First-principles data

formula & symmetry & system & theory & electronic heat capacity coefficient γ [mJ/(mol K²)] \\
\hline
tetragonal Co2 Ge1 P1 Sr1 & I4mm, tetragonal & - & PBEsol+DMFT & 8.025 \\
cubic Ru7 V1 & Fm-3m, cubic & using the VNi7 cell parameters & PBEsol+DMFT & 14.280 \\
rhombohedral Al2 Mo5 & R-3m, rhombohedral & - & PBEsol+DMFT & 12.341 \\
tetragonal Co1 In4 & I4/mmm, tetragonal & - & PBEsol+DMFT & 13.950 \\